Calculated properties

LiBeN (P21/c) by DFT-r2SCAN -> vibrational entropy (50 K) 0.3 J/(mol K), vibrational entropy (100 K) 3.0 J/(mol K), vibrational entropy (200 K) 15.3 J/(mol K), vibrational entropy (298 K) 29.7 J/(mol K), vibrational entropy (600 K) 68.4 J/(mol K), vibrational entropy (1000 K) 102.9 J/(mol K)